Computed values

Q: What does r²SCAN give for Nd2SnS5 (Pbam) (at 300 K)?
A: The κ_L along a is 1.9 W m⁻¹ K⁻¹, the lattice thermal conductivity along the b axis is 2.5 W m⁻¹ K⁻¹ and the lattice thermal conductivity along the c axis is 4.0 W m⁻¹ K⁻¹.

Task: estimate the r²SCAN result for Nb3LaBa3O12 (P-1).
Answer: mass density 6.27 g/cc and atomization energy per atom 6.61 eV/atom

Task: estimate the r2SCAN+rVV10 result for a ScAlCO (10-11)/zinc cyanamide (110) junction.
Answer: interfacial work of separation 1.56 J/m², minimum atom–atom distance between film and substrate 2.00 Å and interface dipole potential -1.83 eV

Q: What does r2SCAN+rVV10 give for C32H24Br4N8O10Zn (P-1)?
A: The elastic modulus c44 is 13.0 GPa, the elastic modulus c55 is 12.3 GPa, the elastic modulus c66 is 9.3 GPa, the elastic modulus c14 is -2.2 GPa, the elastic modulus c15 is -15.3 GPa and the elastic modulus c16 is 9.6 GPa.